At the r²SCAN level, Sr2GaVO6 (Fm-3m) shows a highest NQR line (O) of 1.09 MHz. According to r²SCAN, K2Au(HF2)F4 (P-1) has a highest NQR line (H) of 0.039 MHz. According to r²SCAN+rVV10, NaTl2RhCl6 (Fm-3m) has a highest NQR line (Cl) of 17.7 MHz.